r2SCAN meta-GGA gives NiCa3Sr [Pm-3m] a unit cell volume of 181.2 Å³ and a number of formula units Z of 1.
r2SCAN meta-GGA predicts that CuPdBa2P2 [P-6m2] has a unit cell volume (6 atoms) of 143.5 Å³.